First-principles data

YTiCl6 (space group Fm-3m, #225) by SevenNet-l3i5 (machine-learned potential) (remark: without LO-TO splitting) => top zone-centre optical mode 352 1/cm
ordered PbS0.25Te0.75 (space group C2/m, #12), ε_[010] = -1.5%, uniaxial by r2SCAN0 => calculated band gap 1.75 eV
Cm2SiCl2 (space group P-3m1, #164) by r2SCAN+rVV10 => spacing between the uppermost valence band and the next one of like spin 0.00 eV
BaBiS2F (space group P4/nmm), (100) surface, 10.3 Å film by hybrid DFT (HSE06) => calculated band gap 0.30 eV